At the LDA level, K2TaBiO6 (No. 225) shows a calculated smallest direct gap of 0.724 eV. At the r2SCAN level, Ba2CaCrN4 (No. 59) shows an electron density of states mass of 1.5 m_e, an effective density of conduction states at 300 K of 4.6e+19 per cm³, a distance to the next conduction band of 0.43 eV, a hole mass of 1.4 m_e, a hole density of states mass of 2.5 m_e and an effective density of valence states at 300 K of 9.8e+19 per cm³. At the r2SCAN+rVV10 level, RhZr2Te4 (No. 12) shows a calculated band gap with spin-orbit coupling of 0.00 eV. At the r2SCAN level, a beta-NaFeO2-type MgSiN2(100) slab shows a surface energy of 2.10 J/m2. According to r2SCAN and r2SCAN+rVV10, In2Te2Se (No. 9) (remark: signs depend on the cell's orientation) has a Pockels coefficient (r33) of -15.9 pm/V, a Pockels coefficient (r23) of 5.85 pm/V, a Pockels coefficient (r21) of -5.24 pm/V, a Pockels coefficient (r62) of -4.83 pm/V, a Pockels coefficient (r13) of 4.35 pm/V and a Pockels coefficient (r11) of 2.46 pm/V. According to r2SCAN+rVV10, NaCd2Cl5 (No. 63) has an energy above hull of 60 meV/atom, a cohesive energy of 2.84 eV/atom and a density of 3.29 g/cm³. According to r2SCAN+D4, Hf3SbS (No. 129) has a formation energy of -0.80 eV/atom. According to r2SCAN+rVV10, Bi4Se3S3 (Pmc21) has a hydrostatic bulk modulus of 33.5 GPa. At the r2SCAN level, Sr5Zn4Ga (P4/mmm) shows a states at the Fermi level of 0.63 per eV per atom. According to r2SCAN, a D0a Cu3Al(001) slab (2 Cu termination above CuAl) has an outer atoms move out from slab middle (Cu) of -0.14 Å. According to r2SCAN+SOC, Sc3CAs (Cmcm) has a density of states within about 0.4 eV of the Fermi level of 0.663 states/eV per atom. According to r2SCAN, VMnFe4Si2 (No. 166) has a formation energy of -0.28 eV/atom. According to r2SCAN+rVV10, the 121Sb Mössbauer spectrum of MnSbS2Br (C2/m) has an isomer shift against InSb (Sb) of -6.45 mm/s, a quadrupole coupling (Sb) of 9.02 mm/s, a field gradient Vzz (Sb) of -20.6 ×10²¹ V/m² and a field gradient's asymmetry (Sb) of 0.12. At the PBEsol level, Ba4CaSe5 (No. 166) (on the lattice of Ba4CaTe5) shows a lowest optical phonon at the zone centre (negative if imaginary) of 26.97 cm⁻¹. At the HSE06 level, La5InSe8 (No. 82) shows an electronic permittivity of 8.95, a refractive index of 2.99, a birefringence of 0.059, a reflectance below the gap of 0.249 and an electronic polarisability of 65.5 Å³ per formula unit. At the r2SCAN0 level, K3Ir2O6 (No. 148) shows a calculated widest gap near the Fermi level of 0.827 eV and a calculated gap between filled and empty levels of 0.747 eV. According to HSE06, CsTl2VSe4 (No. 121) has a calculated band gap of 2.40 eV. At the r2SCAN level, CsTm2Cu3Se5 (No. 63) shows a mean Bader basin volume (Cs) of 33.1 Å³, a mean Bader basin volume (Tm) of 14.9 Å³, a mean Bader basin volume (Cu) of 15.0 Å³ and a mean Bader basin volume (Se) of 29.5 Å³. At the r2SCAN level, SnGeSiO6 (No. 149) shows an elastic constant (C11) of 474 GPa, an elastic constant (C12) of 172 GPa, an elastic constant (C13) of 147 GPa, an elastic constant (C33) of 369 GPa, an elastic constant (C44) of 148 GPa and an elastic constant (C15) of -23.9 GPa. At the r2SCAN level, a neutral vacant Au site (Va_Au) (10-fold site) in Au2Al (No. 36) (36-atom cell) shows a density of states within about 0.4 eV of the Fermi level of 0.288 states/eV per atom. At the HSE06 level, Na2LiPuI6 (No. 146) shows a calculated least direct gap of 2.82 eV. At the r2SCAN level, AuIn3As2Te2 (No. 115) (at 6 GPa) shows a volume of 28.2 Å³/atom. According to HSE06, a Ru dopant on an In site (Ru_In) in Pd3In (No. 221) (1 in 8) (remark: doubtful) has a net spin moment of the cell of 3.245 μB. At the r2SCAN level, Ba2IrNbO6 (No. 225) shows a rms displacement along one axis at 0 K (Ba) of 0.034 Å, a rms displacement along one axis at 0 K (Ir) of 0.024 Å, a rms displacement along one axis at 0 K (Nb) of 0.030 Å and a rms displacement along one axis at 0 K (O) of 0.056 Å.